DFT results

compound	symmetry	system	functional	remark	result
indium tin telluride In₄SnTe₇	No. 31	-	r²SCAN+rVV10	-	elastic constant (C11) 34.3 GPa; elastic constant (C12) 13.2 GPa; elastic constant (C13) 7.3 GPa; elastic constant (C22) 32.6 GPa; elastic constant (C23) 4.9 GPa; elastic constant (C33) 44.8 GPa
perovskite RhCaO₃	No. 62	-	r2SCAN	-	site moments (Rh) 0.50 μB
Hf2SnS4Se2	Cm	sheet, 2 layers	HSE06+D3	-	cleavage energy 0.2 J/m2
Mg₃SeS₂	No. 71	(010) surface	r²SCAN+rVV10	-	surface energy 0.8 J/m2
Sr2Ca3Mg	Cmmm	-	r2SCAN	-	mean interband ε2 from 800 to 2500 nm 24
TaRu3	R-3m	-	r2SCAN	-	plasma frequency 4.17 eV; rms Fermi velocity 2.97 ×10⁵ m/s; resistivity times mean free path 9.73 ×10⁻¹⁶ Ω m²; lowest plasma frequency 3.97 eV; highest plasma frequency 4.27 eV; resistivity times mean free path along best axis 9.62 ×10⁻¹⁶ Ω m²
Zr6TiGa2	P-62m	-	r2SCAN	-	absorption of a small sphere in water (400 to 700 nm) 14 μm²/μm³; absorption of a small sphere in water (700 to 1350 nm) 4.3 μm²/μm³
gadolinium oxyhydride	No. 62	neutral missing gadolinium atom (v_Gd)	r2SCAN	-	change of the net moment by a vacancy 6 μB
U-Cu-Sn compound UCuSn	No. 194	-	r2SCAN	-	volume 20 Å³/atom
Ca₅Si₂N₆	No. 12	carbon at the nitrogen position (C_N), Wyckoff position 4i (0.36, 0, 0.07), at the chemical potential limit that most favours the defect	r²SCAN with HSE06 band edges	-	formation energy with Fermi level in mid gap 0.92 eV
InGa3N4	Amm2	-	r2SCAN	without LO-TO splitting	highest zone-center phonon 688 cm-1
calcium platinum germanide CaPt₂Ge	No. 63	-	r2SCAN	-	reflectance (450 nm) 52 %; reflectance (550 nm) 51 %; reflectance (633 nm) 53 %; reflectance (650 nm) 54 %